With HSE06, we obtain for thallium(I) perchlorate (TlClO$_{4}$) (#62) a theoretical smallest valence-to-conduction band separation at the same k-point of 6.47 eV, a theoretical electronic band gap E$_{g}$ with SOC included of 5.95 eV and a theoretical direct gap E$_{g}$,dir with spin-orbit coupling included of 6.14 eV.
Calculations on La$_{3}$AlS (#221) with GGA-PBEsol yield a theoretical E$_{g}$ of 0.00 eV.
With r²SCAN, we obtain for CuPtTeO$_{6}$ (#15) an rms vibrational amplitude of Te in the a direction at 298 K of 0.054 angstrom, a square root of the b-axis mean-square displacement of Te at 298 K of 0.056 angstrom, an rms thermal displacement of Te atoms parallel to c at 298 K of 0.070 angstrom, an rms vibrational amplitude of O in the a direction at 298 K of 0.076 angstrom, a square root of the b-axis mean-square displacement of O at 298 K of 0.076 angstrom and an rms thermal displacement of O atoms parallel to c at 298 K of 0.084 angstrom.
With r²SCAN, we obtain for Nb4AuC3 (P63/mmc) a crystal density of 9.56 g cm⁻³, a decomposition energy ΔE$_{d}$ (compound minus competing phases) of 35 meV per atom, a cohesive energy of 7.07 eV per atom and a density of states at the Fermi level of 0.48 per eV per atom.